{"compound": "ordered PtS₀.₇₅Te₁.₂₅", "space_group": "#156", "system": "point defect Br_Te (site 2 of 5), 1 of 20 replaced", "method": "HSE03", "electronic DOS in a window of about ±0.4 eV centered on the Fermi energy [states/eV per atom]": 0.271}